{"formula": "Au5SiP", "sg": "P4/mmm", "xc": "HSE06", "V/N [Å3/atom]": 17.7}
{"formula": "TiNiAl2", "sg": "P4/mmm", "case": "neutral Ti on the Ni site (Ti_Ni), 32-atom cell", "xc": "r2SCAN", "electronic DOS in a window of about ±0.4 eV centered on the Fermi energy [states/eV per atom]": 0.578}